First-principles data

Crystal, Symmetry, Case, Method, Lowest optical phonon at the zone centre (negative if imaginary) [cm⁻¹]
alpha-VIr, Cmmm, [010] axis strained uniaxially by +2.4%, HSE06 hybrid DFT, 125.5